First-principles data

At the DFT (r2SCAN) level, Sn3Mg6Ca2 (No. 189) shows a shear modulus of 20.7 GPa, a Young's modulus of 52.7 GPa, a Poisson ratio of 0.27, a density of 3.26 g/cm³, a hydrostatic bulk modulus of 38.7 GPa and a universal anisotropy index of 0.50.

According to r2SCAN+rVV10, R-3c GaF3(01-12)/I4/mmm SrO2(001) has a work of separation of 0.377 J/m², a shortest distance across of 2.52 Å and an interface dipole of 0.612 eV.

According to r2SCAN+rVV10, Bi2Tl3Cs (No. 191) has a net moment of 0.00 μB per atom.

At the r2SCAN+rVV10 level, P6/mmm NbB2(11-20)/Fm-3m RbBr(100) shows a shortest distance across of 2.87 Å and an interface dipole of 1.98 eV.

At the DFT (r2SCAN) level, Ca4In2N (I41/amd) shows a mean interband ε2 from 800 to 2500 nm of 10.

According to r2SCAN+rVV10 shifted to the HSE06 gap, Cs3Ge2Cl9 (No. 156) has a calculated onset above band gap of 0.18 eV, an onset of direct absorption at 10 per μm of 2.50 eV, a direct absorption at 589 nm of 0.00 per μm and an efficiency of an ideal solar cell 0.5 μm thick by direct absorption of 10.4 %.

At the r2SCAN+rVV10 level, TiSbS3 (No. 62) shows a mean Bader charge (Ti) of 1.70 e, a mean Bader charge (Sb) of 1.27 e and a mean Bader charge (S) of -0.99 e.

At the DFT (r2SCAN) level, TiFePtGa (F-43m) shows a net moment of 0.00 μB per atom.

According to r2SCAN+rVV10, Pu2Ac5S12 (No. 12) has a magnetisation of 0.021 T.

At the r2SCAN+rVV10 level, UNiCsTe3 (No. 63) shows a largest spin moment within a sphere of 2.19 μB and a best other order less best altermagnet of -35 meV per magnetic atom.

According to DFT (r2SCAN), V2YbGdO8 (No. 119) has a net moment of 0.00 μB per atom.

At the r2SCAN+U level, Fe2CaSi4O12 (No. 5) shows a rms displacement along one axis at 298 K (Ca) of 0.085 Å, a rms displacement along one axis at 298 K (Fe) of 0.067 Å, a rms displacement along one axis at 298 K (Si) of 0.063 Å and a rms displacement along one axis at 298 K (O) of 0.080 Å.